Simulation summary

crystal, space group, method, result
antifluorite Na2Te, -, PBE+D3(BJ), unit-cell volume (Z = 4) 372.2 Å³
monoclinic W2Ni3Pt4, "C2/m, monoclinic", DFT (r2SCAN), volume of the unit cell 246.4 Å³; number of atoms in the cell 18
rhombohedral SrAl2ZrO6, "R32, rhombohedral", DFT (PBEsol), unit-cell volume (hexagonal axes) 307.1 Å³; number of atoms in the cell 30
rhombohedral TiMoC, "R3m, rhombohedral", DFT (PBEsol), "unit-cell volume (hexagonal axes, Z = 3) 111.9 Å³; volume per atom 12.43 Å³"
monoclinic KZnSbTe3, "P2_1/m, monoclinic", r²SCAN+rVV10, volume of the unit cell (12 atoms) 408.1 Å³
triclinic Na4O(CO3), "P1, triclinic", DFT (r2SCAN), conventional cell volume 126.6 Å³; number of formula units Z 1; volume per atom 14.07 Å³
Nd2Mn3Cu9As7, P-6, DFT (r2SCAN), unit cell volume (21 atoms) 336.4 Å³
tetragonal Rb2WBr2I4, "I4/mmm, tetragonal", DFT (PBEsol), unit cell volume 646.9 Å³; number of formula units Z 2
tetragonal BaLa2CoO5, "P4/mbm, tetragonal", DFT (r2SCAN), cell volume V (Z = 2) 277.4 Å³
tetragonal In2AlP2As, "I-4m2, tetragonal", vdW-DF-C09, cell volume 298.9 Å³; number of formula units Z 2; volume per atom 24.91 Å³
alpha-quartz SiO2, -, DFT (PBE), volume of the unit cell 117.0 Å³; number of formula units Z 3; volume per atom 13.00 Å³
orthorhombic YSeF, "Pmmn, orthorhombic", r²SCAN+D4, unit cell volume (Z = 2) 144.7 Å³; volume per atom 24.12 Å³